Calculated properties

Task: estimate the r2SCAN meta-GGA result for the cesium ruthenium indium hydride CsRuInH₆ in P312, trigonal.
Answer: occupation n_5p per In atom 1.6, In 5p-band center vs. VBM (occupied states) -2.86 eV, occupation n_1s per H atom 1.1 and H 1s-band center vs. VBM (occupied states) -3.04 eV

Q: What does r2SCAN meta-GGA give for Ca₂PO₃N in Pnma, orthorhombic?
A: The occupation n_3p per P atom is 1.1, the P 3p-band center vs. VBM (occupied states) is -5.47 eV, the occupation n_2p per O atom is 5.2, the O 2p-band center vs. VBM (occupied states) is -3.80 eV, the occupation n_2p per N atom is 4.6 and the N 2p-band center vs. VBM (occupied states) is -1.46 eV.